First-principles data

Formula; Theory; Unit cell volume [Å³]; Number of atoms in the cell
rutile-type RuO₂; rev-vdW-DF2; 63.77; 6